{"compound": "CuAgSbO3", "space_group": "Pc", "method": "DFT (PBEsol)", "bulk modulus [GPa]": 77}
{"compound": "Y₃SnN", "space_group": "Cmcm, no. 63", "method": "DFT (r2SCAN)", "nearest neighbours (Y–N) [Å]": 2.44, "nearest neighbours (Y–Sn) [Å]": 3.19}
{"compound": "MgPd₂Al₅", "space_group": "Immm, no. 71", "method": "DFT (r2SCAN)", "remark": "metallic, and in good metals electrons carry most of the heat", "bulk over shear modulus": 4.53, "longitudinal sound speed [km/s]": 5.11, "transverse sound speed [km/s]": 2.11, "mean sound speed [km/s]": 2.39, "Debye temperature [K]": 276, "minimum lattice thermal conductivity [W/(m K)]": 0.78}
{"compound": "AgZnAsO₄", "space_group": "I4̄, no. 82", "method": "HSE06+BSE", "binding energy of the lowest direct exciton [eV]": 0.613, "energy of the lowest bright exciton [eV]": 2.707, "refractive index at 589 nm with excitons": 1.946}